{"compound": "Ti2HfSb", "space_group": "Cmcm, No. 63", "method": "r2SCAN", "unit cell volume (Z = 4) [Å³]": 311.9}
{"compound": "B2SbAs", "space_group": "Cm, No. 8", "method": "PET-OMAD-S (machine-learned potential)", "unit cell volume [Å³]": 375.7, "number of formula units Z": 6}
{"compound": "4H-C", "method": "PBEsol", "unit-cell volume (8 atoms) [Å³]": 44.92, "volume per atom [Å³]": 5.615}
{"compound": "CaB2O4", "space_group": "Cccm, No. 66", "method": "LAK", "cell volume (Z = 4) [Å³]": 271.2, "volume per atom [Å³]": 9.686}
{"compound": "Al3RhY3Ge2", "space_group": "P-62m, No. 189", "method": "PET-OMat-S (machine-learned potential)", "unit cell volume [Å³]": 179.0, "number of formula units Z": 1}
{"compound": "3C-AlN", "method": "LAK", "volume of the conventional unit cell (8 atoms) [Å³]": 84.07}
{"compound": "C13H20Cl2N2Ru", "space_group": "Cc", "method": "r2SCAN+rVV10", "cell volume V (Z = 4) [Å³]": 1429, "volume per atom [Å³]": 9.400}
{"compound": "ZrPbO4", "space_group": "P2/c, No. 13", "method": "HSEsol", "volume of the unit cell [Å³]": 152.3, "number of atoms in the cell": 12}
{"compound": "Hg3Mg2S4Se", "space_group": "Imm2, No. 44", "method": "HSE06", "unit cell volume [Å³]": 505.8, "number of formula units Z": 2, "volume per atom [Å³]": 25.29}
{"compound": "Ti4H3", "space_group": "P-43m, No. 215", "method": "r2SCAN", "cell volume [Å³]": 78.19, "number of atoms in the cell": 7}
{"compound": "SiO2", "space_group": "I-42d", "method": "PBE", "cell volume V [Å³]": 184.9, "number of formula units Z": 4, "volume per atom [Å³]": 15.41}
{"compound": "Mg2HfAs", "space_group": "P2/m", "method": "r2SCAN+rVV10", "volume of the unit cell (80 atoms) [Å³]": 1689}